Simulation summary

Hf (Fm-3m) by MACE-MPA-0 (machine-learned potential) => conventional cell volume (4 atoms) 88.94 Å³
B11 ZrAg (P4/nmm) by MACE-MPA-0 (machine-learned potential) (remark: doubtful: it relaxed to a cell whose proportions differ from the given one's by over 8%) => unit-cell volume (Z = 2) 80.40 Å³